Calculations on Pd2Au [I4/mmm] with DFT (r2SCAN) yield a cell volume V (6 atoms) of 94.56 Å³. Calculations on Bi1 K2 Tl1 [Fm3̄m, no. 225] with DFT (PBE) yield a unit cell volume of 609.0 Å³, a number of atoms in the cell of 16 and a volume per atom of 38.06 Å³. Calculations on Ag1 Hf3 Mn2 [P4/mmm, no. 123] with DFT (PBEsol) yield a conventional cell volume of 98.87 Å³ and a number of formula units Z of 1. With PET-OMat-S (machine-learned potential), we obtain for Ni1 Pd1 Si2 [P2₁/m, no. 11] a unit-cell volume (8 atoms) of 109.2 Å³. With DFT (PBE), we obtain for alpha-titanium a conventional cell volume of 34.70 Å³ and a number of atoms in the cell of 2. With DFT (r2SCAN), we obtain for Nb6 Pd1 W1 [I4/mmm, no. 139] a unit cell volume (Z = 2) of 277.6 Å³. Calculations on Na1 S1 Se1 Ti1 [Pmm2, no. 25] with PET-OMat-S (machine-learned potential) yield a unit cell volume (4 atoms) of 108.5 Å³. With PET-MAD-S 1.6 (machine-learned potential), we obtain for Ru5 Ti1 W4 [P4/mmm, no. 123] a conventional cell volume (10 atoms) of 147.1 Å³. Calculations on Cu1 Ge2 Ni23 Se3 Sn4 Te1 [P4mm, no. 99] with DFT (r2SCAN) yield a cell volume of 445.7 Å³ and a number of formula units Z of 1. Calculations on Al1 Ga1 Mg1 [I4mm, no. 107] with DFT (PBEsol) yield a cell volume (Z = 2) of 108.9 Å³. Calculations on Mg1 S1 Se2 Te3 Zn5 [Pm, no. 6] with DFT (r2SCAN) yield a conventional cell volume (12 atoms) of 307.3 Å³ and a volume per atom of 25.61 Å³. Calculations on Bi1 Br2 Cd1 Cl4 In1 [C2, no. 5] with DFT (PBEsol) yield a cell volume of 578.2 Å³ and a number of formula units Z of 2. With BEEF-vdW, we obtain for LaLuAg2O6 [R32] a unit cell volume (hexagonal axes) of 407.5 Å³ and a number of formula units Z of 3. Calculations on N1 Si1 Ti1 W1 [Pmm2, no. 25] with DFT (r2SCAN) yield a cell volume of 50.83 Å³, a number of atoms in the cell of 4 and a volume per atom of 12.71 Å³. Calculations on Co1 O4 Sn1 [P1̄, no. 2] with r2SCAN+U+rVV10 yield a volume of the conventional unit cell of 247.0 Å³ and a number of formula units Z of 4. Calculations on ZrTiSe4 [P2/m] with r2SCAN+rVV10 yield a conventional cell volume of 143.1 Å³, a number of formula units Z of 1 and a volume per atom of 23.85 Å³. With DFT (r2SCAN), we obtain for Ba2PdO2N [Immm] a conventional cell volume (12 atoms) of 212.2 Å³ and a volume per atom of 17.68 Å³. Calculations on molybdenum monocarbide [P6₃/mmc, no. 194] with PET-MAD-S 1.6 (machine-learned potential) yield a unit cell volume of 48.00 Å³ and a number of atoms in the cell of 4. With DFT (r2SCAN), we obtain for Ta2NbB6 [P6/mmm] a unit cell volume of 82.35 Å³ and a number of formula units Z of 1. Calculations on Ga1 In2 N3 [Cc, no. 9] with DFT (r2SCAN) yield a unit cell volume of 337.2 Å³ and a number of formula units Z of 4. With DFT (PBEsol), we obtain for Hf5SnN8 [F-43m] a unit cell volume (Z = 4) of 732.2 Å³ and a volume per atom of 13.07 Å³. Calculations on AgNbO3 [P4mm] with r2SCAN+rVV10 yield a unit-cell volume of 62.10 Å³ and a number of atoms in the cell of 5. With DFT (PBEsol), we obtain for Ge1 Nb2 Si1 Ta2 [P4mm, no. 99] a unit cell volume (6 atoms) of 98.52 Å³. With DFT (PBEsol), we obtain for Ge1 Se3 Tl2 [P1̄, no. 2] a unit cell volume (12 atoms) of 338.3 Å³. With DFT (r2SCAN), we obtain for Ag2 F6 Ni1 [P2₁/c, no. 14] a volume of the unit cell (18 atoms) of 240.7 Å³. Calculations on Br6 Ni1 Sr1 [R3̄m, no. 166] with SCAN yield a cell volume V (hexagonal axes) of 710.5 Å³ and a number of atoms in the cell of 24. With SevenNet-l3i5 (machine-learned potential), we obtain for Ir3Co3Al2 [P-6m2] a unit-cell volume of 104.1 Å³ and a number of atoms in the cell of 8. Calculations on Ga1 Sb1 Ta6 [Pm3̄, no. 200] with LAK yield a unit cell volume of 148.6 Å³, a number of formula units Z of 1 and a volume per atom of 18.57 Å³. With DFT (r2SCAN), we obtain for N3 Sc1 Ti2 [P3̄m1, no. 164] a unit cell volume (Z = 1) of 60.11 Å³. With DFT (r2SCAN), we obtain for CoNiCuAl [F-43m] a unit-cell volume of 183.5 Å³, a number of formula units Z of 4 and a volume per atom of 11.47 Å³. With revPBE, we obtain for hexagonal yttrium sesquioxide [P3̄m1, no. 164] a cell volume V (5 atoms) of 70.31 Å³. With PBE+D3(BJ), we obtain for Ga1 In3 Te4 [P3m1, no. 156] a unit cell volume of 540.1 Å³, a number of atoms in the cell of 16 and a volume per atom of 33.76 Å³.